DFT results

Q: What does DFT-r2SCAN give for Hf4Ni2SbAs (Pm)?
A: The Re εr at 633 nm wavelength is 3.5 and the imaginary part of the dielectric constant at a wavelength of 633 nm is 14.

Task: estimate the DFT-r2SCAN result for Sc₄Si₂N (I4/mmm).
Answer: Re εr at 633 nm wavelength 5.3 and imaginary part of the dielectric constant at a wavelength of 633 nm 19

Q: What does DFT-r2SCAN give for YRhGa₄Al (P4/mmm)?
A: The Re εr at 633 nm wavelength is 0.17 and the imaginary part of the dielectric constant at a wavelength of 633 nm is 22.

Q: What does DFT-r2SCAN give for MnNi₄Ga₃ (R-3m)?
A: The Re εr at 633 nm wavelength is -0.83 and the imaginary part of the dielectric constant at a wavelength of 633 nm is 12.

Task: estimate the DFT-r2SCAN result for Ti₂MoSi₆ (C222).
Answer: Re εr at 633 nm wavelength 15 and imaginary part of the dielectric constant at a wavelength of 633 nm 14

Q: What does DFT-r2SCAN give for AlHf₄S₈ (F-43m)?
A: The Re εr at 633 nm wavelength is 3.9 and the imaginary part of the dielectric constant at a wavelength of 633 nm is 1.4.

Task: estimate the DFT-r2SCAN result for BaAl₂Si₂ (I4/mmm).
Answer: Re εr at 633 nm wavelength 2.8 and imaginary part of the dielectric constant at a wavelength of 633 nm 20

Task: estimate the DFT-r2SCAN result for FeCu₃ (P4/mmm).
Answer: Re εr at 633 nm wavelength -11 and imaginary part of the dielectric constant at a wavelength of 633 nm 17